Simulation summary

1. Pt2CoNiGe2 in P-4m2: MACE-MPA-0 (machine-learned potential) (remark: without LO-TO splitting) highest zone-center phonon frequency 270 cm⁻¹
2. hexagonal perovskite Ba3MgSb2O9: r2SCAN meta-GGA rms displacement at 298 K (Ba, c) 0.091 Å, rms displacement at 298 K (Ba, perpendicular to c) 0.081 Å, rms displacement at 298 K (Mg, c) 0.074 Å, rms displacement at 298 K (Mg, perpendicular to c) 0.075 Å, rms displacement at 298 K (Sb, c) 0.057 Å, rms displacement at 298 K (Sb, perpendicular to c) 0.061 Å
3. Y3MgRh3Zn2 in Amm2: r2SCAN meta-GGA plasma energy 3.6 eV, root mean square Fermi speed 0.47 ×10⁶ m/s, states of both spins at Fermi level 0.44 per eV per atom, electron phonon coupling lambda 0.37, transport electron phonon coupling 0.39, phonon energy below which half of the transport coupling lies 12 meV
4. Cd2ZnSeTe2 in P3m1: HSE06 hybrid DFT calculated band gap 1.31 eV
5. Ag6AuZn5 in Immm: r2SCAN meta-GGA resistivity times mean free path along worst axis 11.1 ×10⁻¹⁶ Ω m²
6. NdNi2Si2 in I4/mmm: r2SCAN meta-GGA interband ε2 (0.5 eV) 60, interband ε2 (0.75 eV) 33, interband ε2 (1 eV) 18, interband ε2 (1.25 eV) 14, interband ε2 (1.5 eV) 12, interband ε2 (2 eV) 8.7
7. ReCl3 in R-3m, calculated at 300 K: r2SCAN+rVV10 lattice thermal conductivity within one 100 nm grain (a) 0.80 W/(m K), lattice thermal conductivity within one 100 nm grain (b) 0.80 W/(m K), lattice thermal conductivity within one 100 nm grain (c) 0.46 W/(m K)
8. Li2BaPt in Pmmn: r2SCAN meta-GGA formation energy -0.48 eV per atom
9. AgAs2O6 in C2/m: r2SCAN meta-GGA field gradient Vzz (Ag) 16.7 ×10²¹ V/m², field gradient's asymmetry (Ag) 0.01, field gradient Vzz (As) -2.87 ×10²¹ V/m², field gradient's asymmetry (As) 0.56, quadrupole coupling size (As) 21.6 MHz, highest NQR line (As) 11.4 MHz
10. Cu2Ga in Pnma: r2SCAN meta-GGA width of hyperbolic range 0.00 eV, mean interband ε2 from 800 to 2500 nm 17
11. Ruddlesden–Popper Sr3Ru2O7 in I4/mmm, under biaxial strain of +2% in the (110) plane, other dimensions fixed: MACE-MPA-0 (machine-learned potential) energy relative to the unstrained cell 9.872 meV/atom, mean in-plane stress, positive in tension 5.559 GPa
12. NiTe6O13 in R-3: r2SCAN+U mean phonon frequency (Ni) 191 cm-1, mean phonon frequency (Te) 176 cm-1, mean phonon frequency (O) 407 cm-1
13. CrV2O6 in C2/m: HSE06 hybrid DFT calculated band gap 0.00 eV
14. YMgSb in I4/mmm: r2SCAN+rVV10 bulk modulus 67 GPa
15. Sc3Hf4N8 in C2/m: r2SCAN meta-GGA volume 12.1 Å³ per atom
16. La4Al2O9 in P2_1/c, Mg dopant on an Al site, crystallographic site 4e, x/a = 0.15, y/b = 0.19, z/c = 0.62: r2SCAN with HSE06 band edges (remark: further charges may be stable) unpaired electrons (charge 0) 1, unpaired electrons (charge -1) 0.00
17. Nb6RhPd in Pm-3, (111) surface, ending in half a plane of Pd over 3 Nb: r2SCAN meta-GGA outer atoms move out from slab middle (Pd) -0.32 Å
18. Hf2Nb3N4 in P-3m1: DFT-LDA density of states within about 0.2 eV of the Fermi level 0.352 states/eV per atom
19. Ga4V2O9 in P-3c1: r2SCAN+U energy above hull 41 meV/atom, density 5.89 g/cm³
20. Ba2Au4ZnGe3 in P-4m2: r2SCAN meta-GGA electrons per atom (filled shells, Ge 4s) 1.7, band centre from the Fermi level (filled shells, Ge 4s) -8.41 eV, electrons per atom (filled shells, Ge 4p) 3.4, band centre from the Fermi level (filled shells, Ge 4p) -2.94 eV
21. Sn2BiSbSeS4 in Cm: r2SCAN meta-GGA density 5.248 g/cm³, mean distance to the nearest neighbour 2.617 Å, lattice constant a 13.01 Å, lattice constant b 5.739 Å, lattice constant c 9.227 Å, β of the conventional cell 134.6 °
22. ordered BiTeI0.5Cl0.5 in P3m1: PBEsol+D3 calculated band gap 0.79 eV
23. CaPdGe in P-62m: r2SCAN meta-GGA interband ε2 (3 eV) 9.5, interband ε2 (5 eV) 7.0
24. B2 CoFe in Pm-3m, +0.8% uniaxial strain along [001]: r2SCAN meta-GGA uniaxial stress, positive in tension 1.599 GPa
25. La3Pd4Ga2 in C2/m: r2SCAN meta-GGA nearest neighbours (Pd–Ga) 2.53 Å, nearest neighbours (La–Pd) 3.05 Å
26. C13H17N7O in P-1: r2SCAN+rVV10 energy above hull 176 meV/atom, cohesive energy 4.75 eV/atom, density 1.43 g/cm³
27. V4W5Cr in P4/mmm: r2SCAN meta-GGA states at the Fermi level per eV per atom of its element (V 3d) 0.60, states at the Fermi level per eV per atom of its element (W 5d) 0.39, states at the Fermi level per eV per atom of its element (Cr 3d) 0.38
28. AuGaTe2 in I-42d, uniaxial strain ∥ [110]: +3.6%, transverse dimensions constant: DFT (PBEsol) lowest optical phonon at the zone centre (negative if imaginary) 23.98 cm⁻¹
29. ordered Ba0.25Sr0.75Mg2 in R3m: r2SCAN meta-GGA unscreened plasma energy of free electrons 3.47 eV, least unscreened plasma energy over polarisations 3.38 eV, lowest plasmon 9.35 eV, plasmonic quality −ε1/ε2 at 633 nm 1.8, sunlight absorbed by an opaque piece 26 %, daylight through a 10 nm film 51 %
30. crystalline Ti3AlC4 on amorphous Al2O3: r2SCAN meta-GGA (remark: a learned potential made the glass) work function of the parted electrode 4.337 eV, unrelaxed work of separation 3.052 J/m²
31. ordered Ta2Ge0.5Si0.5C in P-6m2: r2SCAN meta-GGA mean interband ε2 from 800 to 2500 nm 33
32. Ba5SrTe6 in C2/m, at 300 K: r2SCAN+rVV10 frequency below which heat is carried in 100 nm grains (50%) 52 cm-1, frequency below which heat is carried in 100 nm grains (90%) 85 cm-1